Computed values

LaPdAgGe$_{2}$ in I-4m2 by DFT (r2SCAN) -> energy above hull 19 meV/atom, cohesive energy 4.42 eV/atom, states at Fermi level 0.36 per eV per atom, unenhanced Sommerfeld coefficient 4.30 mJ/(mol K²), density 8.23 g/cm³
La$_{2}$Ni$_{4}$GeP$_{3}$ in P-4m2 by DFT (r2SCAN) -> energy above hull 31 meV/atom, cohesive energy 5.03 eV/atom, states at Fermi level 0.52 per eV per atom, unenhanced Sommerfeld coefficient 12.2 mJ/(mol K²), density 7.16 g/cm³
ordered Fe$_{2}$Ga$_{0.5}$Al$_{2.5}$ in Pmmm by DFT (r2SCAN) -> energy above hull 91 meV/atom, cohesive energy 4.09 eV/atom, states at Fermi level 0.38 per eV per atom, unenhanced Sommerfeld coefficient 4.45 mJ/(mol K²), density 5.49 g/cm³
Mg$_{4}$VRh$_{5}$ in P4/mmm by DFT (r2SCAN) -> energy above hull 43 meV/atom, cohesive energy 4.37 eV/atom, states at Fermi level 0.52 per eV per atom, unenhanced Sommerfeld coefficient 12.3 mJ/(mol K²), density 7.60 g/cm³